With DFT-HSE06, we obtain for the calcium–yttrium complex (Ca_Hf–Y_Hf) in m-hafnia (remark: the host may rearrange around Ca_Hf–Y_Hf(0); the host may rearrange around Ca_Hf(0); the host may rearrange around Y_Hf(+1)) an association energy (Fermi level at the host's own trapped hole's level, positive if bound) of 0.65 eV. With DFT-HSE06, we obtain for the phosphorus–hydrogen complex (P_Si–Hᵢ) in disilicon dinitride oxide (Si₂N₂O) (space group Cmc2₁, no. 36) an association energy (P_Si¹⁺ + Hᵢ¹⁻ ⇌ (P_Si-Hᵢ)⁰, positive if bound) of 1.46 eV and an association energy (P_Si¹⁻ + Hᵢ¹⁻ ⇌ (P_Si-Hᵢ)²⁻, positive if bound) of 0.33 eV. Calculations on the carbon–cobalt complex (C_Si–Coᵢ) in diamond cubic silicon (space group Fd3̄m, no. 227) with DFT-HSE06 yield an association energy (C_Si⁰ + Coᵢ¹⁺ ⇌ (C_Si-Coᵢ)¹⁺, positive if bound) of -0.22 eV and an association energy (C_Si⁰ + Coᵢ⁰ ⇌ (C_Si-Coᵢ)⁰, positive if bound) of 0.34 eV. Calculations on the fluorine–nitrogen complex (F_O–N_O) in zircon (ZrSiO₄) with PBE0 yield an association energy (F_O¹⁺ + N_O¹⁺ ⇌ (F_O-N_O)²⁺, positive if bound) of -0.11 eV, an association energy (F_O¹⁺ + N_O⁰ ⇌ (F_O-N_O)¹⁺, positive if bound) of 0.22 eV and an association energy (F_O¹⁺ + N_O¹⁻ ⇌ (F_O-N_O)⁰, positive if bound) of 0.61 eV. Calculations on the nitrogen–vacancy complex (N_O–V_La) in hexagonal lanthana (space group P3̄m1, no. 164) with DFT-HSE06 yield an association energy (Fermi level at the conduction band minimum, positive if bound) of -0.71 eV. With PBE0, we obtain for the aluminum–yttrium complex (Al_Zr–Y_Zr) in baddeleyite (zirconium dioxide) (remark: the host may rearrange around Al_Zr–Y_Zr(0); the host may rearrange around Al_Zr(+1)) an association energy (Al_Zr¹⁺ + Y_Zr¹⁻ ⇌ (Al_Zr-Y_Zr)⁰, positive if bound) of 1.70 eV. Calculations on Al on C's site next to Be on C's site in C (space group Fd-3m) with DFT-r2SCAN yield an association energy (Al_C⁰ + Be_C¹⁺ ⇌ (Al_C-Be_C)¹⁺, positive if bound) of 4.99 eV, an association energy (Al_C⁰ + Be_C⁰ ⇌ (Al_C-Be_C)⁰, positive if bound) of 4.66 eV and an association energy (Al_C¹⁻ + Be_C⁰ ⇌ (Al_C-Be_C)¹⁻, positive if bound) of 4.31 eV. Calculations on the chlorine–germanium complex (Cl_O–Ge_Ga) in β-gallium(III) oxide with PBE0 yield an association energy (Cl_O¹⁺ + Ge_Ga¹⁺ ⇌ (Cl_O-Ge_Ga)²⁺, positive if bound) of -0.84 eV. With DFT-HSE06, we obtain for the boron–carbon complex (B_Ga–C_As) in ZB gallium arsenide an association energy (B_Ga⁰ + C_As¹⁻ ⇌ (B_Ga-C_As)¹⁻, positive if bound) of -0.35 eV. With DFT-r2SCAN, we obtain for the fluorine–nitrogen complex (F_O–N_O) in hafnon (hafnium silicate) (remark: F_O–N_O(+5) may not be converged; the host may rearrange around F_O–N_O(+5)) an association energy (F_O¹⁺ + N_O⁴⁺ ⇌ (F_O-N_O)⁵⁺, positive if bound) of -1.41 eV. Calculations on the beryllium–sulfur complex (Be_In–S_P) in zinc-blende indium phosphide (space group F4̄3m, no. 216) with DFT-r2SCAN yield an association energy (Be_In¹⁻ + S_P¹⁺ ⇌ (Be_In-S_P)⁰, positive if bound) of 0.35 eV. With DFT-r2SCAN, we obtain for the vacancy–hydrogen complex (V_S–Hᵢ) in cubic zinc sulphide an association energy (V_S²⁺ + Hᵢ¹⁺ ⇌ (V_S-Hᵢ)³⁺, positive if bound) of -0.70 eV, an association energy (V_S⁰ + Hᵢ¹⁺ ⇌ (V_S-Hᵢ)¹⁺, positive if bound) of 2.11 eV and an association energy (V_S⁰ + Hᵢ¹⁻ ⇌ (V_S-Hᵢ)¹⁻, positive if bound) of 1.51 eV. With DFT-HSE06, we obtain for the yttrium–yttrium complex (Y_Hf–Y_Zr) in HZO (HfZrO₄) (space group Pc, no. 7) (ordered arrangement of the alloy atoms) (remark: the host may rearrange around Y_Hf–Y_Zr(+2); the host may rearrange around Y_Hf(+1); the host may rearrange around Y_Zr(+1)) an association energy (Fermi level at the host's own trapped hole's level, positive if bound) of 0.62 eV. With PBE0, we obtain for the silicon–vacancy complex (Si_Al–V_Al) in theta-aluminum oxide (remark: the host may rearrange around Si_Al–v_Al(+1)) an association energy (Si_Al¹⁺ + V_Al⁰ ⇌ (Si_Al-V_Al)¹⁺, positive if bound) of -0.17 eV. Calculations on the vacancy–vacancy complex (V_O–V_O) in alpha-quartz silica with DFT-HSE06 yield an association energy (Fermi level in the middle of the gap, positive if bound) of 0.18 eV, an association energy (Fermi level at the conduction band minimum, positive if bound) of 0.56 eV and an association energy (neutral defects, positive if bound) of 0.18 eV. Calculations on the nitrogen–vacancy complex (N_O–V_Ga) in IGZO (InGaZnO₄) (space group P2/m, no. 10) (ordered arrangement of the alloy atoms) with DFT-HSE06 (remark: v_Ga can rearrange into a lower defect) yield an association energy (Fermi level at the conduction band minimum, positive if bound) of -1.08 eV. With PBE0, we obtain for the hafnium–fluorine complex (Hf_In–Fᵢ) in bixbyite indium(III) oxide (remark: Hf_In–F_i can rearrange into a lower defect; F_i can rearrange into a lower defect) an association energy (Hf_In¹⁺ + Fᵢ⁰ ⇌ (Hf_In-Fᵢ)¹⁺, positive if bound) of 0.48 eV and an association energy (Hf_In¹⁺ + Fᵢ¹⁻ ⇌ (Hf_In-Fᵢ)⁰, positive if bound) of 0.76 eV. Calculations on Hf on Si's site next to a vacancy of N in β-Si3N4 (space group P63/m) with DFT-HSE06 yield an association energy (Hf_Si⁰ + V_N³⁺ ⇌ (Hf_Si-V_N)³⁺, positive if bound) of 1.00 eV, an association energy (Hf_Si⁰ + V_N¹⁺ ⇌ (Hf_Si-V_N)¹⁺, positive if bound) of 1.57 eV, an association energy (Hf_Si⁰ + V_N⁰ ⇌ (Hf_Si-V_N)⁰, positive if bound) of 2.27 eV, an association energy (Hf_Si⁰ + V_N¹⁻ ⇌ (Hf_Si-V_N)¹⁻, positive if bound) of 2.33 eV, an association energy (Hf_Si¹⁻ + V_N¹⁻ ⇌ (Hf_Si-V_N)²⁻, positive if bound) of 2.25 eV and an association energy (Hf_Si¹⁻ + V_N²⁻ ⇌ (Hf_Si-V_N)³⁻, positive if bound) of 1.80 eV. With DFT-HSE06, we obtain for F on O's site next to a vacancy of Ge in rutile GeO2 (space group P42/mnm) (remark: F_O–v_Ge(+2) can rearrange into a lower defect; the host may rearrange around F_O–v_Ge(+2); a lower state of F_O–v_Ge(+2) may be missing; F_O–v_Ge can rearrange into a lower defect; v_Ge(0) can rearrange into a lower defect; the host may rearrange around v_Ge(0); v_Ge can rearrange into a lower defect) an association energy (F_O¹⁺ + V_Ge⁰ + h⁺ ⇌ (F_O-V_Ge)²⁺, positive if bound) of 1.85 eV. Calculations on the magnesium–oxygen complex (Mg_B–O_N) in zinc-blende boron nitride with DFT-HSE06 yield an association energy (Mg_B¹⁻ + O_N¹⁺ ⇌ (Mg_B-O_N)⁰, positive if bound) of 1.94 eV. With DFT-r2SCAN, we obtain for Sn on Ge's site next to a vacancy of Ge in zinc-blende SiGe (space group F-43m) (an ordered alloy) (remark: Sn_Ge–v_Ge(-1) can rearrange into a lower defect; Sn_Ge(0) can rearrange into a lower defect; v_Ge(-1) can rearrange into a lower defect) an association energy (Sn_Ge⁰ + V_Ge¹⁻ ⇌ (Sn_Ge-V_Ge)¹⁻, positive if bound) of 0.42 eV. Calculations on the magnesium–hydrogen complex (Mg_Al–Hᵢ) in rhombohedral LAO with DFT-r2SCAN (remark: a level of Mg_Al–H_i may be missing) yield an association energy (Mg_Al¹⁻ + Hᵢ¹⁺ ⇌ (Mg_Al-Hᵢ)⁰, positive if bound) of 0.41 eV and an association energy (Mg_Al¹⁻ + Hᵢ¹⁻ ⇌ (Mg_Al-Hᵢ)²⁻, positive if bound) of 0.05 eV. Calculations on the phosphorus–tungsten complex (P_S–W_Mo) in 2H-molybdenum disulphide (space group P6₃/mmc, no. 194) with DFT-r2SCAN yield an association energy (P_S¹⁻ + W_Mo⁰ ⇌ (P_S-W_Mo)¹⁻, positive if bound) of -0.03 eV. With DFT-HSE06, we obtain for the carbon–magnesium complex (C_Ga–Mg_Ga) in wurtzite gallium nitride an association energy (Fermi level at the valence band maximum, positive if bound) of 1.31 eV, an association energy (Fermi level in the middle of the gap, positive if bound) of 0.66 eV, an association energy (Fermi level at the conduction band minimum, positive if bound) of 0.66 eV and an association energy (neutral defects, positive if bound) of 3.73 eV. Calculations on the aluminum–vacancy complex (Al_Zn–V_Zn) in zinc-blende ZnSe (space group F4̄3m, no. 216) with DFT-r2SCAN yield an association energy (Al_Zn¹⁺ + V_Zn¹⁻ ⇌ (Al_Zn-V_Zn)⁰, positive if bound) of 0.56 eV and an association energy (Al_Zn¹⁺ + V_Zn²⁻ ⇌ (Al_Zn-V_Zn)¹⁻, positive if bound) of 0.82 eV. Calculations on the lithium–lithium complex (Li_Zn–Liᵢ) in wurtzite zinc oxide (space group P6₃mc, no. 186) with DFT-HSE06 (remark: Li_Zn probably holds its hole too weakly here) yield an association energy (Li_Zn¹⁻ + Liᵢ¹⁺ ⇌ (Li_Zn-Liᵢ)⁰, positive if bound) of 0.86 eV. With DFT-HSE06, we obtain for the silicon–tellurium complex (Si_Ga–Te_P) in zinc-blende gallium phosphide (space group F4̄3m, no. 216) an association energy (Si_Ga¹⁺ + Te_P¹⁺ ⇌ (Si_Ga-Te_P)²⁺, positive if bound) of -0.55 eV and an association energy (Si_Ga¹⁺ + Te_P¹⁺ + 2 e⁻ ⇌ (Si_Ga-Te_P)⁰, positive if bound) of 0.97 eV. Calculations on the vacancy–vacancy complex (V_Si–V_Si) in 4H-silicon carbide with DFT-HSE06 (remark: v_Si–v_Si(-2) can rearrange into a lower defect; v_Si can rearrange into a lower defect) yield an association energy (V_Si¹⁻ + V_Si¹⁻ ⇌ (V_Si-V_Si)²⁻, positive if bound) of -0.67 eV. Calculations on the zinc–vacancy complex (Zn_Cu–V_Cu) in copper(I) oxide (Cu₂O) (space group Pn3̄m, no. 224) with DFT-HSE06 yield an association energy (Zn_Cu¹⁺ + V_Cu¹⁻ ⇌ (Zn_Cu-V_Cu)⁰, positive if bound) of 1.52 eV. Calculations on the magnesium–vacancy complex (Mg_Al–V_Al) in 2H-aluminum nitride with PBE0 (remark: Mg_Al–v_Al can rearrange into a lower defect; v_Al can rearrange into a lower defect) yield an association energy (Mg_Al¹⁻ + V_Al¹⁺ ⇌ (Mg_Al-V_Al)⁰, positive if bound) of 0.49 eV, an association energy (Mg_Al¹⁻ + V_Al⁰ ⇌ (Mg_Al-V_Al)¹⁻, positive if bound) of 0.00 eV, an association energy (Mg_Al¹⁻ + V_Al¹⁻ ⇌ (Mg_Al-V_Al)²⁻, positive if bound) of -0.29 eV and an association energy (Mg_Al¹⁻ + V_Al²⁻ ⇌ (Mg_Al-V_Al)³⁻, positive if bound) of -0.81 eV. Calculations on the boron–hydrogen complex (B_Mg–Hᵢ) in magnesium oxide (MgO) (space group Fm3̄m, no. 225) with DFT-HSE06 yield an association energy (B_Mg¹⁺ + Hᵢ¹⁺ ⇌ (B_Mg-Hᵢ)²⁺, positive if bound) of 1.16 eV and an association energy (B_Mg¹⁺ + Hᵢ¹⁻ ⇌ (B_Mg-Hᵢ)⁰, positive if bound) of 4.21 eV. With DFT-HSE06, we obtain for the oxygen–fluorine complex (O_F–Fᵢ) in calcium fluoride (CaF₂) (space group Fm3̄m, no. 225) (remark: O_F–F_i(+2) has rearranged away from the named sites; the host may rearrange around O_F(+2)) an association energy (O_F²⁺ + Fᵢ⁰ ⇌ (O_F-Fᵢ)²⁺, positive if bound) of 1.35 eV.